DFT results

A configurationally random alloy of CdxZn1−xSe (x = 0.364) in P63mc was studied in HSE06, where its calculated electronic band gap E_g with SOC included equals 1.96 eV and its calculated bandgap bowing coefficient b equals 0.42 eV.

Within r2SCAN, VCrPt3 in C2/c is found to have a calculated electronic band gap E_g with SOC included of 0.00 eV.

Within r2SCAN+rVV10, Ca4Pt in Cmce is found to have a calculated electronic band gap E_g with SOC included of 0.00 eV.

La2PtZn3Al4 in P-4m2 was studied in r2SCAN, where its calculated electronic band gap E_g with SOC included equals 0.00 eV.

Within r2SCAN, ordered Ta0.5Nb0.5Ir3 in P4/mmm is found to have a calculated electronic band gap E_g with SOC included of 0.00 eV.

Within r2SCAN, VNiPt14 in P4/mmm is found to have a calculated electronic band gap E_g with SOC included of 0.00 eV.

Within r2SCAN, La2Pt3 in Fdd2 is found to have a calculated electronic band gap E_g with SOC included of 0.00 eV.

Within r2SCAN, Hf4GaP in I422 is found to have a calculated electronic band gap E_g with SOC included of 0.00 eV.

Tl8Pb in I4/mmm was studied in r2SCAN, where its calculated electronic band gap E_g with SOC included equals 0.00 eV.

Within r2SCAN, Ba3Au3In in C2/m is found to have a calculated electronic band gap E_g with SOC included of 0.00 eV.

Within r2SCAN, HfMn11B in P1 is found to have a calculated electronic band gap E_g with SOC included of 0.00 eV.

Within r2SCAN, Ag7Zn2Sn2 in Cm is found to have a calculated electronic band gap E_g with SOC included of 0.00 eV.

Within r2SCAN, Pd3AgTe in P21/m is found to have a calculated electronic band gap E_g with SOC included of 0.00 eV.

Within r2SCAN, Ba3Pt4Ge4 in Immm is found to have a calculated electronic band gap E_g with SOC included of 0.00 eV.

Sr2Ca3Au4 in P21/c was studied in r2SCAN, where its calculated electronic band gap E_g with SOC included equals 0.00 eV.

A random alloy of Mg0.733Zn0.267SiAs2 in I-42d was studied in HSE06, where its calculated electronic band gap E_g with SOC included equals 1.77 eV and its calculated bandgap bowing coefficient b equals -0.10 eV.

Y2AuZn3Al4 in P-4m2 was studied in r2SCAN, where its calculated electronic band gap E_g with SOC included equals 0.00 eV.

La3TlC in Pm-3m was studied in r2SCAN, where its calculated electronic band gap E_g with SOC included equals 0.00 eV.

Within r2SCAN+rVV10, K4Ac3NpS8 in R-3m is found to have a calculated electronic band gap E_g with SOC included of 0.98 eV.

CoIr2 in P-3m1 was studied in r2SCAN, where its calculated electronic band gap E_g with SOC included equals 0.00 eV.

Within HSE06, LaSbSe in P4/nmm is found to have a calculated electronic band gap E_g with SOC included of 0.00 eV.

Within HSE06, Rb2AuCdO in P21/m is found to have a calculated electronic band gap E_g with SOC included of 0.00 eV.

BaPtTe in P-6m2 was studied in HSE06, where its calculated electronic band gap E_g with SOC included equals 0.00 eV.

ZrRhIrIn in I-4m2 was studied in r2SCAN, where its calculated electronic band gap E_g with SOC included equals 0.00 eV.